{"compound": "Ru2AlSn", "space_group": "P4/mmm, tetragonal", "method": "DFT (r2SCAN)", "ε2^inter(3 eV)": 12, "ε2^inter(5 eV)": 5.2}
{"compound": "ScRu6Al5", "space_group": "Immm, orthorhombic", "method": "DFT (r2SCAN)", "ε2^inter(3 eV)": 10, "ε2^inter(5 eV)": 9.0}
{"compound": "LaPtAl2Ge", "space_group": "I4mm", "method": "DFT (r2SCAN)", "ε2^inter(3 eV)": 15, "ε2^inter(5 eV)": 8.5}
{"compound": "CuCo2Se4", "space_group": "C2/m, monoclinic", "method": "DFT (r2SCAN)", "ε2^inter(3 eV)": 8.8, "ε2^inter(5 eV)": 6.1}
{"compound": "La2YAg5", "space_group": "I4/mmm", "method": "DFT (r2SCAN)", "ε2^inter(0.5 eV)": 63, "ε2^inter(0.75 eV)": 55, "ε2^inter(1 eV)": 32, "ε2^inter(1.25 eV)": 26, "ε2^inter(1.5 eV)": 20, "ε2^inter(2 eV)": 13}
{"compound": "Zr4Pt2In5", "space_group": "P2/m, monoclinic", "method": "DFT (r2SCAN)", "ε2^inter(3 eV)": 15, "ε2^inter(5 eV)": 12}
{"compound": "ScNb2Al", "space_group": "P4/mmm, tetragonal", "method": "DFT (r2SCAN)", "ε2^inter(3 eV)": 18, "ε2^inter(5 eV)": 6.6}
{"compound": "Ti2NbIr", "space_group": "P42/mmc, tetragonal", "method": "DFT (r2SCAN)", "ε2^inter(0.5 eV)": 77, "ε2^inter(0.75 eV)": 56, "ε2^inter(1 eV)": 44, "ε2^inter(1.25 eV)": 44, "ε2^inter(1.5 eV)": 43, "ε2^inter(2 eV)": 34}
{"compound": "Ta7Ir", "space_group": "Pm-3, cubic", "method": "DFT (r2SCAN)", "ε2^inter(0.5 eV)": 96, "ε2^inter(0.75 eV)": 65, "ε2^inter(1 eV)": 45, "ε2^inter(1.25 eV)": 37, "ε2^inter(1.5 eV)": 33, "ε2^inter(2 eV)": 30}
{"compound": "La2RhPdAu", "space_group": "P21/m, monoclinic", "method": "DFT (r2SCAN)", "ε2^inter(3 eV)": 14, "ε2^inter(5 eV)": 7.0}
{"compound": "FrHg3F9", "space_group": "P6/mmm, hexagonal", "method": "DFT (r2SCAN)", "ε2^inter(3 eV)": 0.69, "ε2^inter(5 eV)": 1.6}
{"compound": "NiPt4Cu", "space_group": "P4/mmm, tetragonal", "method": "DFT (r2SCAN)", "ε2^inter(3 eV)": 11, "ε2^inter(5 eV)": 5.1}
{"compound": "Sc5ZrAu4", "space_group": "P4/mmm, tetragonal", "method": "DFT (r2SCAN)", "ε2^inter(0.5 eV)": 85, "ε2^inter(0.75 eV)": 40, "ε2^inter(1 eV)": 30, "ε2^inter(1.25 eV)": 19, "ε2^inter(1.5 eV)": 12, "ε2^inter(2 eV)": 8.6}
{"compound": "YMg2ZnSn2", "space_group": "Pmc21, orthorhombic", "method": "DFT (r2SCAN)", "ε2^inter(0.5 eV)": 51, "ε2^inter(0.75 eV)": 31, "ε2^inter(1 eV)": 25, "ε2^inter(1.25 eV)": 28, "ε2^inter(1.5 eV)": 27, "ε2^inter(2 eV)": 27}
{"compound": "CrCuGa2", "space_group": "P4/mmm, tetragonal", "method": "DFT (r2SCAN)", "ε2^inter(3 eV)": 18, "ε2^inter(5 eV)": 9.6}
{"compound": "YAu3Zn2", "space_group": "P63/mmc, hexagonal", "method": "DFT (r2SCAN)", "ε2^inter(3 eV)": 7.1, "ε2^inter(5 eV)": 6.3}
{"compound": "BaAuIn2Al", "space_group": "I4mm, tetragonal", "method": "DFT (r2SCAN)", "ε2^inter(0.5 eV)": 31, "ε2^inter(0.75 eV)": 25, "ε2^inter(1 eV)": 22, "ε2^inter(1.25 eV)": 26, "ε2^inter(1.5 eV)": 32, "ε2^inter(2 eV)": 15}
{"compound": "Ag8In2Ga", "space_group": "C2/m, monoclinic", "method": "DFT (r2SCAN)", "ε2^inter(0.5 eV)": 92, "ε2^inter(0.75 eV)": 50, "ε2^inter(1 eV)": 30, "ε2^inter(1.25 eV)": 19, "ε2^inter(1.5 eV)": 15, "ε2^inter(2 eV)": 12}
{"compound": "La4SiPTe2", "space_group": "P2/m", "method": "r2SCAN+rVV10", "ε2^inter(0.5 eV)": 0.79, "ε2^inter(0.75 eV)": 0.54, "ε2^inter(1 eV)": 2.2, "ε2^inter(1.25 eV)": 6.6, "ε2^inter(1.5 eV)": 7.6, "ε2^inter(2 eV)": 4.9}
{"compound": "La2InSi2", "space_group": "Pbam, orthorhombic", "method": "DFT (r2SCAN)", "ε2^inter(3 eV)": 13, "ε2^inter(5 eV)": 7.9}
{"compound": "Sr2Al2Ge2P", "space_group": "C2/m, monoclinic", "method": "DFT (r2SCAN)", "ε2^inter(3 eV)": 15, "ε2^inter(5 eV)": 8.6}
{"compound": "CaSc2Se3", "space_group": "Immm, orthorhombic", "method": "DFT (r2SCAN)", "ε2^inter(3 eV)": 1.4, "ε2^inter(5 eV)": 7.4}
{"compound": "ZrNi2", "space_group": "Fd-3m", "method": "DFT (r2SCAN)", "ε2^inter(0.5 eV)": 67, "ε2^inter(0.75 eV)": 57, "ε2^inter(1 eV)": 48, "ε2^inter(1.25 eV)": 58, "ε2^inter(1.5 eV)": 53, "ε2^inter(2 eV)": 25}
{"compound": "MgZrAl2", "space_group": "P4/mmm, tetragonal", "method": "DFT (r2SCAN)", "ε2^inter(0.5 eV)": 18, "ε2^inter(0.75 eV)": 18, "ε2^inter(1 eV)": 18, "ε2^inter(1.25 eV)": 18, "ε2^inter(1.5 eV)": 18, "ε2^inter(2 eV)": 24}
{"compound": "ZrNbCu2Sn4", "space_group": "P4mm, tetragonal", "method": "DFT (r2SCAN)", "ε2^inter(0.5 eV)": 41, "ε2^inter(0.75 eV)": 34, "ε2^inter(1 eV)": 29, "ε2^inter(1.25 eV)": 28, "ε2^inter(1.5 eV)": 31, "ε2^inter(2 eV)": 27}
{"compound": "BaGeSb", "space_group": "P-6m2, hexagonal", "method": "r2SCAN+rVV10", "ε2^inter(0.5 eV)": 11, "ε2^inter(0.75 eV)": 17, "ε2^inter(1 eV)": 13, "ε2^inter(1.25 eV)": 11, "ε2^inter(1.5 eV)": 9.8, "ε2^inter(2 eV)": 13}
{"compound": "Hf2NbSn", "space_group": "P4/mmm, tetragonal", "method": "DFT (r2SCAN)", "ε2^inter(3 eV)": 18, "ε2^inter(5 eV)": 9.3}
{"compound": "RbYbF3", "space_group": "Pm-3m, cubic", "method": "DFT (r2SCAN)", "ε2^inter(0.5 eV)": 0.24, "ε2^inter(0.75 eV)": 0.12, "ε2^inter(1 eV)": 0.09, "ε2^inter(1.25 eV)": 0.08, "ε2^inter(1.5 eV)": 0.08, "ε2^inter(2 eV)": 0.09}
{"compound": "Ir3Ga", "space_group": "I4/mmm", "method": "DFT (r2SCAN)", "ε2^inter(3 eV)": 25, "ε2^inter(5 eV)": 8.5}
{"compound": "Nb4Rh5Zn", "space_group": "P4/mmm, tetragonal", "method": "DFT (r2SCAN)", "ε2^inter(0.5 eV)": 78, "ε2^inter(0.75 eV)": 35, "ε2^inter(1 eV)": 23, "ε2^inter(1.25 eV)": 18, "ε2^inter(1.5 eV)": 22, "ε2^inter(2 eV)": 33}
{"compound": "Pd2ZnAl", "space_group": "P4/mmm, tetragonal", "method": "DFT (r2SCAN)", "ε2^inter(3 eV)": 5.1, "ε2^inter(5 eV)": 6.1}
{"compound": "SrAu2Ge2", "space_group": "P4/nmm, tetragonal", "method": "DFT (r2SCAN)", "ε2^inter(0.5 eV)": 70, "ε2^inter(0.75 eV)": 41, "ε2^inter(1 eV)": 28, "ε2^inter(1.25 eV)": 21, "ε2^inter(1.5 eV)": 14, "ε2^inter(2 eV)": 11}